Calculated properties

Formula; Space group; Theory; Bulk modulus B0 [GPa]
monoclinic GeSi2O6; C2, #5; DFT (r2SCAN); 42